Compound, Symmetry, System, Method, Phonon frequency at which cumulative κ_lat reaches 50% of the total [1/cm], Phonon frequency at which cumulative κ_lat reaches 90% of the total [1/cm]
PaPtMnO₆, "C2/c, No. 15", at 600 K, DFT (r2SCAN), 62, 275
Sr3WO6, R-3, at 600 K, DFT (r2SCAN), 46, 114
YLaO₃, "P2₁/m, No. 11", at 300 K, DFT (r2SCAN), 47, 173
Mn₂RbCl₅, "Cmcm, No. 63", at 300 K, r2SCAN+U+rVV10, 35, 112